Magnéli phase V₉O₁₇
functional: r2SCAN+U
convex hull distance ΔE_hull: 3 meV atom⁻¹
ρ_calc: 4.65 g cm⁻³